DFT results

## Y5BiP4 [R-3m]
r²SCAN+rVV10 results
net moment per formula unit: 0.00 μB

## TiBrCl2 [P1, #1]
r²SCAN+D3(BJ) results
remark: another spin order may be lower
net moment per formula unit: 1.0 μB

## K2VCl4 [I4/mmm]
r²SCAN+U+rVV10 results
net moment per formula unit: 0.00 μB

## TaNbC2 [Fd-3m]
r²SCAN results
net moment per formula unit: 0.00 μB

## SrWO4 [P4/nbm, #125]
r²SCAN results
net moment per formula unit: 0.00 μB

## UNi2As2 [P4/nmm, #129]
HSE results
remark: other calculations of this phase find no net moment
net moment per formula unit: 2.35 μB

## MgSiO3 [Cmme]
r²SCAN results
net moment per formula unit: 0.00 μB

## Hf7Si [Pnma]
r²SCAN results
net moment per formula unit: 0.00 μB

## CoCuAl [Imma, #74]
MS-PBEl results
remark: another spin order may be lower
net moment per formula unit: 1.02 μB

## MnNbBr6 [P-31m, #162]
LDA results
net moment per formula unit: 4.01 μB

## Ca3Ni4Ge4 [I-43m, #217]
GGA-PBE results
net moment per formula unit: 0.00 μB

## SrPrCuSe3 [Pnma, #62]
r²SCAN results
remark: 4f moments left out
net moment per formula unit: 0.00 μB

## Ca3Cu8O11 [P2/m, #10]
r²SCAN+U results
net moment per formula unit: 0.00 μB

## KAg3Se2 [C2/m]
r²SCAN+rVV10 results
net moment per formula unit: 0.00 μB

## W3TiC4 [P-6m2, #187]
r²SCAN results
remark: doubtful: two programs disagree under PBEsol; another spin order may be lower
net moment per formula unit: 0.60 μB

## HgIBr [I212121, #24]
r²SCAN+rVV10 results
net moment per formula unit: 0.00 μB

## Mn5PdPt4 [Pmmm]
r²SCAN results
net moment per formula unit: 0.00 μB

## vasilite (Pd16S7)
r²SCAN results
net moment per formula unit: 0.00 μB

## RhMn3O6 [P21/c]
r²SCAN results
remark: another spin order may be lower
net moment per formula unit: 12.0 μB

## PtSnOsTe2S [P21, #4]
r²SCAN results
net moment per formula unit: 0.00 μB

## Ag4P2O7 [C2, #5]
r²SCAN results
net moment per formula unit: 0.00 μB

## CuMg31O32 [P4/mmm, #123]
r²SCAN0 results
remark: the magnetic order is undecided
net moment per formula unit: 1.00 μB

## ZrTiVSe6 [Cm, #8]
HSE06+D3(BJ) results
remark: another spin order may be lower
net moment per formula unit: 1.53 μB

## CsGd(SO4)2 [P-3, #147]
r²SCAN results
net moment per formula unit: 7.00 μB

## CrAsS [P21/c, #14]
r²SCAN results
net moment per formula unit: 3.0 μB

## RbLaVS4 [P-1, #2]
r²SCAN+rVV10 results
net moment per formula unit: 1.00 μB

## Y2S3 [C2/m, #12]
r²SCAN results
net moment per formula unit: 0.00 μB

## BaAuI3 [Cm, #8]
r²SCAN results
net moment per formula unit: 0.00 μB

## KMn2F7 [Cmce, #64]
r²SCAN+U results
net moment per formula unit: 0.00 μB

## Co2Ir2NiCu3 [P1, #1]
GGA-PBE results
remark: another spin order may be lower
net moment per formula unit: 4.41 μB

## Cu2SnGeO6 [R3, #146]
mBJ results
remark: another spin order may be lower
net moment per formula unit: 2.0 μB

## TbInSiO5 [P-1, #2]
r²SCAN+rVV10 results
remark: 4f moments left out
net moment per formula unit: 0.00 μB